With HSE06 + spin-orbit coupling, we obtain for rock-salt lead telluride (Fm-3m) a undoped Seebeck coefficient with scattering by density of states (300 K) of -132 μV/K, a undoped Seebeck coefficient with scattering by density of states (600 K) of -134 μV/K and a undoped Seebeck coefficient with scattering by density of states (900 K) of -114 μV/K. Calculations on tetragonal TmAgTe2 with DFT-HSE06 yield a undoped Seebeck coefficient with scattering by density of states (900 K) of 540 μV/K. With r²SCAN + spin-orbit coupling, we obtain for ordered Cd0.5Zn0.5Te0.75Se0.25 (C2) a undoped Seebeck coefficient with scattering by density of states (600 K) of -960 μV/K and a undoped Seebeck coefficient with scattering by density of states (900 K) of -641 μV/K. With r²SCAN + spin-orbit coupling, we obtain for Ba2Bi2O2Se3 (C2/m) (remark: The undoped crystal's own electrons and holes change the coefficient by 10 μV/K or more up to 10¹⁸ per cm³ at 900 K, and the second set's often at heavier doping and lower temperature too. Those values hang on the gap, and on giving electrons and holes the same relaxation time. r2SCAN usually makes a gap too narrow. HSE06 gives these bands a gap of 1.42 eV) a undoped Seebeck coefficient with scattering by density of states (600 K) of 441 μV/K and a undoped Seebeck coefficient with scattering by density of states (900 K) of 120 μV/K. With HSE06 + spin-orbit coupling, we obtain for ordered Sn0.5Ge0.5Te (R3m) a undoped Seebeck coefficient with scattering by density of states (600 K) of 39 μV/K and a undoped Seebeck coefficient with scattering by density of states (900 K) of 35 μV/K. With HSE06 + spin-orbit coupling, we obtain for MgSnAsP (I212121) a undoped Seebeck coefficient with scattering by density of states (900 K) of -939 μV/K. With r²SCAN + spin-orbit coupling, we obtain for BaSe2S (P-42_1m) (remark: The undoped crystal's own electrons and holes change the coefficient by 10 μV/K or more up to 10¹⁸ per cm³ at 900 K, and the second set's often at heavier doping and lower temperature too. Those values hang on the gap, and on giving electrons and holes the same relaxation time. r2SCAN usually makes a gap too narrow. HSE06 gives these bands a gap of 1.86 eV) a undoped Seebeck coefficient with scattering by density of states (600 K) of -994 μV/K and a undoped Seebeck coefficient with scattering by density of states (900 K) of -685 μV/K. Calculations on Cu2WTe4 (I-42m) with HSE06 + spin-orbit coupling yield a undoped Seebeck coefficient with scattering by density of states (600 K) of 651 μV/K and a undoped Seebeck coefficient with scattering by density of states (900 K) of 490 μV/K. With HSE06 + spin-orbit coupling, we obtain for SrGaGeH (P3m1) a undoped Seebeck coefficient with scattering by density of states (600 K) of 372 μV/K and a undoped Seebeck coefficient with scattering by density of states (900 K) of 135 μV/K. Calculations on BaSrMgAsP (Cmc2_1) with r²SCAN + spin-orbit coupling yield a undoped Seebeck coefficient with scattering by density of states (600 K) of -796 μV/K and a undoped Seebeck coefficient with scattering by density of states (900 K) of -591 μV/K. With r²SCAN + spin-orbit coupling, we obtain for orthorhombic Sr2Ge (Pnma) (remark: The undoped crystal's own electrons and holes change the coefficient by 10 μV/K or more up to 10¹⁸ per cm³ at 600 K and up to 10¹⁹ at 900 K, and the second set's often at heavier doping and lower temperature too. Those values, of which some even have their sign reversed, hang on the gap, and on giving electrons and holes the same relaxation time. r2SCAN usually makes a gap too narrow) a undoped Seebeck coefficient with scattering by density of states (600 K) of -560 μV/K and a undoped Seebeck coefficient with scattering by density of states (900 K) of -375 μV/K. Calculations on Bi2S3 (bismuth sulfide) (C2/m) with r²SCAN + spin-orbit coupling (remark: The undoped crystal's own electrons and holes change the coefficient by 10 μV/K or more up to 10¹⁹ per cm³ at 600 K and up to 10²⁰ at 900 K, and the second set's often at heavier doping and lower temperature too. Those values, of which some even have their sign reversed, hang on the gap, and on giving electrons and holes the same relaxation time. r2SCAN usually makes a gap too narrow. HSE06 gives these bands a gap of 0.62 eV) yield a undoped Seebeck coefficient with scattering by density of states (300 K) of -664 μV/K, a undoped Seebeck coefficient with scattering by density of states (600 K) of -349 μV/K and a undoped Seebeck coefficient with scattering by density of states (900 K) of -243 μV/K. With r²SCAN + spin-orbit coupling, we obtain for GeAs4Se7 (P-3m1) (remark: The undoped crystal's own electrons and holes change the coefficient by 10 μV/K or more up to 10¹⁹ per cm³ at 600 K and up to 10²⁰ at 900 K, and the second set's often at heavier doping and lower temperature too. Those values, of which some even have their sign reversed, hang on the gap, and on giving electrons and holes the same relaxation time. r2SCAN usually makes a gap too narrow. HSE06 gives these bands a gap of 0.66 eV) a undoped Seebeck coefficient with scattering by density of states (300 K) of -760 μV/K, a undoped Seebeck coefficient with scattering by density of states (600 K) of -364 μV/K and a undoped Seebeck coefficient with scattering by density of states (900 K) of -233 μV/K. Calculations on Bi2Te2Se (P2_1/m) with HSE06 + spin-orbit coupling yield a undoped Seebeck coefficient with scattering by density of states (300 K) of -294 μV/K, a undoped Seebeck coefficient with scattering by density of states (600 K) of -163 μV/K and a undoped Seebeck coefficient with scattering by density of states (900 K) of -131 μV/K. Calculations on BiSbTe3 (R3m) with r²SCAN + spin-orbit coupling (remark: The undoped crystal's own electrons and holes change the coefficient by 10 μV/K or more up to 10¹⁹ per cm³ at 300 K, up to 10²⁰ at 600 K and up to 10²⁰ at 900 K, and the second set's often at heavier doping and lower temperature too. Those values hang on the gap, and on giving electrons and holes the same relaxation time. r2SCAN usually makes a gap too narrow. HSE06 gives these bands a gap of 0.06 eV) yield a undoped Seebeck coefficient with scattering by density of states (300 K) of 50 μV/K, a undoped Seebeck coefficient with scattering by density of states (600 K) of -33 μV/K and a undoped Seebeck coefficient with scattering by density of states (900 K) of -57 μV/K. With r²SCAN + spin-orbit coupling, we obtain for CuCdAlTe3 (Cm) (remark: The undoped crystal's own electrons and holes change the coefficient by 10 μV/K or more up to 10¹⁸ per cm³ at 900 K, and the second set's often at heavier doping and lower temperature too. Those values hang on the gap, and on giving electrons and holes the same relaxation time. r2SCAN usually makes a gap too narrow. HSE06 gives these bands a gap of 1.36 eV) a undoped Seebeck coefficient with scattering by density of states (600 K) of -738 μV/K and a undoped Seebeck coefficient with scattering by density of states (900 K) of -481 μV/K.